Calculated properties

| crystal | symmetry | system | functional | remark | result |
|---|---|---|---|---|---|
| Pb₄CuMg₇ | #227 | dopants on mutually distant sites | WC | - | mean density of states in a window of roughly ±0.4 eV centred on E_F 0.229 states/eV per atom |
| YLiCs₂F₆ | #225 | - | r2SCAN | - | n(Cs 5p) per atom summed over filled states 5.9; mean energy of the filled cesium 5p states measured from the valence band edge -4.02 eV; n(Y 4d) per atom summed over filled states 1.0; mean energy of the filled yttrium 4d states measured from the valence band edge -1.52 eV; n(F 2p) per atom summed over filled states 5.7; mean energy of the filled fluorine 2p states measured from the valence band edge -0.66 eV |
| Cu3MoSe4 | P-43m | - | r2SCAN | - | enthalpy of formation -0.35 eV atom⁻¹ |
| SrBa₂Li₄As₄ | #71 | - | r2SCAN | - | average electron effective mass 0.47 mₑ |
| Cu₃FeZr₄ | #123 | - | r2SCAN | - | net magnetization 0.15 μB per atom |
| PtIr₂Hf | #123 | - | r2SCAN | - | density of electronic states at ε_F 0.40 per eV per atom |
| monoclinic Pt₃Si (110) on a SnSe (100) (Pnma) substrate | - | - | r2SCAN+rVV10 with HSE06 band edges | this method failed a lab check: a barrier's change between two metals on one substrate | Φ_Bn 0.516 eV; Φ_Bp 0.467 eV |
| Li3Cr2(CO3)2(PO4)2 | P1 | - | r2SCAN+U | - | computed lowest direct bandgap 0.19 eV |
| GeAsSe | #52 | holes | HSE06 + spin-orbit coupling | - | thermoelectric power at 600 K and a carrier density of 1e+18 cm⁻³ 742 uV/K; thermoelectric power at 600 K and a carrier density of 1e+19 cm⁻³ 544 uV/K; thermoelectric power at 600 K and a carrier density of 1e+20 cm⁻³ 346 uV/K; thermoelectric power at 600 K and a carrier density of 1e+21 cm⁻³ 152 uV/K |
| B₂NP | #115 | +1% strain applied along the [001] axis | HSE03 | - | computed bandgap 1.19 eV |
| TaAgRb₂S₄ | #70 | electrons | r2SCAN + spin-orbit coupling | - | thermoelectric power at 900 K and a carrier density of 1e+18 cm⁻³ -788 uV/K; thermoelectric power at 900 K and a carrier density of 1e+19 cm⁻³ -589 uV/K; thermoelectric power at 900 K and a carrier density of 1e+20 cm⁻³ -391 uV/K; thermoelectric power at 900 K and a carrier density of 1e+21 cm⁻³ -192 uV/K |
| Rb2PuSnSe4 | P2/m | - | r2SCAN+rVV10 | - | mean energy of the filled tin 5s states measured from the valence band edge -5.38 eV; n(Sn 5p) per atom summed over filled states 1.7; n(Se 4p) per atom summed over filled states 4.7; mean energy of the filled selenium 4p states measured from the valence band edge -2.27 eV |
| Ba3CaMg2 | P4/mmm | (101) surface, 8.2 Å film | HISS+SOC | doubtful: it includes the strain energy of another functional's geometry | E_surf 0.43 J m⁻² |
| LiB | #166 | spin-orbit: if heavy | r2SCAN with the coupling to phonons | - | electronic heat capacity coefficient calculated with r2SCAN, after any correction for spin-orbit interaction 1.24 mJ/(mol K²) |
| C₁₁H₁₀BrF₃N₂O₃S | #2 | - | r2SCAN+rVV10 | - | atomic volume 11.0 Å³/atom |
| TaAmYb₂O₆ | #14 | - | r2SCAN | - | density of states at the Fermi level with spin-orbit coupling 1.18 per eV per atom |